First-principles data

Task: estimate the HSE06 + SOC result for SnAs4Te7 (space group P-3m1).
Answer: undoped conductivity over relaxation time (a, 300 K) 0.22 ×10¹⁸ per Ω m s, undoped conductivity over relaxation time (a, 600 K) 1.8 ×10¹⁸ per Ω m s and undoped conductivity over relaxation time (a, 900 K) 4.2 ×10¹⁸ per Ω m s

Task: estimate the DFT-r2SCAN result for ScAlTiO5 (space group Pnnm).
Answer: energy of formation -3.39 eV/atom

Q: What does DFT-PBEsol give for the (11-20) surface plane of NaHS (space group R3m) (6.6 Å film)?
A: The surface ionization energy is 5.37 eV.

Task: estimate the DFT (LDA) result for SnBr2 (space group Pnma) (+3% uniaxial strain along [001]).
Answer: volume 29.1 Å³/atom

Q: What does DFT-r2SCAN give for Zn3AuCu3 (space group P-1)?
A: The states at the Fermi level is 0.28 per eV per atom.

Q: What does DFT-r2SCAN give for Ca2BaGe2 (space group P21/m)?
A: The resistivity times mean free path along worst axis is 430 ×10⁻¹⁶ Ω m².

Q: What does DFT-r2SCAN give for MnCu2GeS4 (space group I-42m) (at 300 K)?
A: The lattice thermal conductivity (a) is 6.9 W/(m K), the lattice thermal conductivity (b) is 6.9 W/(m K) and the lattice thermal conductivity (c) is 6.5 W/(m K).

Task: estimate the r2SCAN+rVV10 result for Sb16S3 (space group R-3m).
Answer: shear modulus 25.7 GPa, Young's modulus 63.6 GPa, Poisson ratio 0.24, density 6.18 g/cm³, hydrostatic bulk modulus 34.8 GPa and universal anisotropy index 2.5

Task: estimate the DFT-r2SCAN result for MgCa3 (space group P4/mmm).
Answer: nearest neighbours (Ca–Mg) 3.43 Å and nearest neighbours (Ca–Ca) 3.94 Å

Q: What does r2SCAN+rVV10 give for monolayer SnSe2 on Pt(100) (remark: the sheet didn't stay whole)?
A: The unrelaxed work of separation is 3.46 J/m², the spacing is 1.86 Å, the work function of the contact is 5.82 eV and the change of vacuum level on adding the sheet is -0.583 eV.

Q: What does DFT-HSE06 give for the Ge/Si0.25Ge0.75(001) heterojunction with an interfacial Ge or Si atom replaced by C (1.59×10¹⁴ per cm²) (remark: the alloy is an ordered stand-in)?
A: The segregation energy (from the interior of Si0.25Ge0.75) is -0.02 eV, the segregation energy (from the interior of Ge) is -0.13 eV, the partition energy (inside Ge less inside Si0.25Ge0.75) is 0.11 eV and the shift of the band offsets (Ge less Si0.25Ge0.75) is -0.01 eV.

Q: What does DFT-r2SCAN give for Au2NiSr8 (space group C2/m)?
A: The field gradient Vzz (Ni) is -1.64 ×10²¹ V/m², the quadrupole coupling size (Ni) is 6.44 MHz and the highest NQR line (Ni) is 3.28 MHz.

Q: What does DFT-r2SCAN give for Ti4Co3Zn (space group Pmmm)?
A: The energy of formation is -0.34 eV/atom.

Task: estimate the r2SCAN+U result for orthorhombic FeLi3F6 (at 300 K).
Answer: cubic forces at classical thermal displacements percent of harmonic 21, four phonon percent of heat carrying phonons scattering 14 and tunnelling percent of conductivity 45

Task: estimate the r2SCAN+rVV10 result for Fd-3m ScNi2(111) on R-3c NaNO3(0001) (remark: this method failed a lab check: work of separation).
Answer: work of separation 6.58 J/m²

Q: What does DFT-r2SCAN give for a neutral O vacancy in Ca2Pt3O8 (space group R-3m)?
A: The change of the net moment by a vacancy is 0.00 μB.

Q: What does DFT (LDA) give for NiIr2La2 (space group Immm) (+1.5% biaxial strain in the (001) plane)?
A: The density of states within about 0.2 eV of the Fermi level is 0.514 states/eV per atom.

Task: estimate the r2SCAN+rVV10 result for GeSF2 (space group Pnna).
Answer: electrons per atom (filled shells, Ge 4s) 0.9, band centre from the valence band top (filled shells, Ge 4s) -8.80 eV, electrons per atom (filled shells, Ge 4p) 1.1, band centre from the valence band top (filled shells, Ge 4p) -4.45 eV, electrons per atom (filled shells, S 3p) 4.4 and band centre from the valence band top (filled shells, S 3p) -1.93 eV

Q: What does DFT-r2SCAN give for the (10-14) surface of KLuS2 (space group R-3m) (ending in S over KLu, from the bulk band edges)?
A: The surface electron affinity is 2.23 eV.

Task: estimate the r2SCAN+rVV10 result for CsNd2CuS4 (space group Cmcm).
Answer: distance to the next valence band 0.00 eV

Q: What does DFT-r2SCAN give for the (100) surface plane of Na2KP3O9 (space group P-1) (outermost layer O, subsurface KO2)?
A: The surface energy is 0.26 J/m2.

Q: What does DFT-r2SCAN give for Al4In2Y3 (space group C2/m)?
A: The wavelength (dip in reflectance) is 580 nm and the reflectance (dip in reflectance) is 52 %.

Task: estimate the r2SCAN+rVV10 result for AlBa3S4Cl (space group Pnma) (remark: without LO-TO splitting).
Answer: top optical phonon 504 cm-1

Q: What does HSE06 + SOC give for n-type carriers in wurtzite-stannite MgCu2SiS4?
A: The Seebeck coefficient at 900 K (doping 1e+18 per cm³) is -600 μV/K, the Seebeck coefficient at 900 K (doping 1e+19 per cm³) is -407 μV/K, the Seebeck coefficient at 900 K (doping 1e+20 per cm³) is -245 μV/K and the Seebeck coefficient at 900 K (doping 1e+21 per cm³) is -122 μV/K.

Q: What does WC give for Rb3ClBr2 (space group P-3m1)?
A: The hole mass (harmonic mean over directions) is 1.753 m_e.

Q: What does DFT-r2SCAN give for Pd2IrLa4 (space group C2/m) (remark: metallic, and in good metals electrons carry most of the heat)?
A: The bulk over shear modulus is 4.15, the longitudinal sound speed is 3.01 km/s, the transverse sound speed is 1.29 km/s, the mean sound speed is 1.45 km/s, the Debye temperature is 141 K and the minimum lattice thermal conductivity is 0.33 W/(m K).

Task: estimate the PET-OMat-S (machine-learned potential) result for VCrNi12In2 (space group I4/mmm).
Answer: energy of formation -0.11 eV/atom

Q: What does r2SCAN+rVV10 give for amorphous ZrO2–Bi2O3 (75 mol% ZrO2, 25 mol% Bi2O3) (remark: a learned potential made the glass)?
A: The density is 6.85 g/cm³.

Q: What does DFT-r2SCAN give for Al9Co2Sr (space group I41/amd)?
A: The wavelength (dip in reflectance) is 460 nm and the reflectance (dip in reflectance) is 53 %.

Q: What does r2SCAN+rVV10 give for the (102) surface plane of NH4AlF4 (space group P42/mbc) (outermost layer half a layer of F, subsurface HF2, half a layer of F and 3 H)?
A: The outer atoms move out from slab middle (F) is -0.61 Å.

Q: What does DFT-HSE06 give for the point defect P_{i} in fibrous red phosphorus (P) (remark: further charges may be stable)?
A: The transition level above valence band (+1/-1) is 1.14 eV and the transition level below conduction band (+1/-1) is 1.20 eV.

Q: What does r2SCAN+rVV10 give for GdScO3(100)/Bi2S3(100)?
A: The work of separation is 0.68 J/m², the shortest distance across is 2.38 Å and the interface dipole is -0.50 eV.